Simulation summary

When CoFeGe2O6 (C2/c) is calculated with r2SCAN+U, the elastic stiffness C44 is 67.4 GPa, the elastic stiffness C55 is 57.9 GPa, the elastic stiffness C66 is 45.3 GPa, the elastic stiffness C15 is 23.0 GPa, the elastic stiffness C25 is 24.7 GPa and the elastic stiffness C35 is 14.8 GPa.
We ran r2SCAN meta-GGA on Y3Pt5 (P-62m) and found that its atomic volume is 20.2 Å³ per atom.
We ran r2SCAN+U on GdNi7O12 (Im-3) and found that its reflectance dip wavelength is 560 nm and its reflectance R(λ_dip) is 24 %.
When a Li-on-Mg substitution in MgAl2SiN4 (I-42m) is calculated with r2SCAN with HSE06 band edges (remark: further charges may be stable), the emission bandwidth at 300 K for electron capture by a center of charge 0 is 0.64 eV.
We ran r2SCAN meta-GGA on Co2Si3 (P-3m1) and found that its bulk modulus is 210 GPa.
When MgGeAs2(101)/AgInS2(101), coincidence cell 2 is calculated with HSE06 hybrid DFT (remark: this method missed its lab check), the valence band step from AgInS2 to MgGeAs2 is 0.64 eV and the conduction band step from AgInS2 to MgGeAs2 is 0.71 eV.
We ran r2SCAN+rVV10 on AlB2-type YSi2(11-20) deposited on ferroelectric orthorhombic ZrO2(110), coincidence cell 3 and found that its minimum interfacial distance is 1.72 Å and its dipole potential step across the interface is 1.06 eV.
We ran r2SCAN meta-GGA on D022 vanadium trialuminide (temperature: 600 K) and found that its ω at 50% κ_ph accumulation is 213 cm⁻¹ and its ω at 90% κ_ph accumulation is 316 cm⁻¹.
When MoB3 (molybdenum triboride) (R-3m) (biaxial ε_∥ = +2.4%, (0001) plane) is calculated with WC, the mean density of states in a window of roughly ±0.2 eV centred on E_F is 0.121 states/eV per atom.
When Ti4InO2S (P-6m2) (same cell size and shape as Ti4InN2S) is calculated with LDA (VWN), the calculated bandgap energy is 0.00 eV.
When LaPd2PtGe (I4mm) is calculated with r2SCAN meta-GGA, the number of 5d electrons per lanthanum atom in filled states is 2.0, the lanthanum 5d band centre (filled states only, Fermi level at zero) is -3.07 eV, the number of 4f electrons per lanthanum atom in filled states is 0.2, the lanthanum 4f band centre (filled states only, Fermi level at zero) is -2.39 eV, the number of 4d electrons per palladium atom in filled states is 9.3 and the palladium 4d band centre (filled states only, Fermi level at zero) is -3.29 eV.
We ran HISS on Cu3Ga (Fm-3m) and found that its atomic volume is 12.5 Å³ per atom.
When MoPt2Si3 on top of Si(111) is calculated with r2SCAN meta-GGA, the interfacial energy σ is 0.30 J m-2.
We ran HSE06 hybrid DFT on CrSiSe3 (R-3) and found that its calculated bandgap energy is 2.06 eV.
We ran r2SCAN meta-GGA on ScHf3Ir2 (Pmc21) and found that its C_abs/V of a small sphere in water (400–700 nm) is 13 μm²/μm³ and its C_abs/V of a small sphere in water (700–1350 nm) is 5.8 μm²/μm³.
We ran Hartree-Fock on Sb substituting for Se in Ag2InGaSe2Te2 (C2) (1 in 8) (remark: doubtful) and found that its calculated largest energy gap near the Fermi level is 6.455 eV and its calculated gap between the highest occupied and lowest unoccupied levels is 6.455 eV.